DFT results

Be3Pd2La (space group P6/mmm) was studied in r²SCAN (remark: the magnetic order is undecided), where its total spin moment per formula unit equals 0.53 μB. PuC10O2N2H10Cl4 (space group P-1) was studied in r2SCAN+rVV10, where its total spin moment per formula unit equals 2.00 μB. Within r²SCAN, Fe2Ag2TeSe3 (space group C2) is found to have a total spin moment per formula unit of 0.00 μB. Within r2SCAN+rVV10, SnTl2Li2Te4 (space group Ibam) is found to have a total spin moment per formula unit of 0.00 μB.